Computed values

According to r2SCAN, niobium diarsenide (NbAs2) in No. 12 (C2 before optimization) has a shortest interatomic distance involving Nb of 2.668 Å.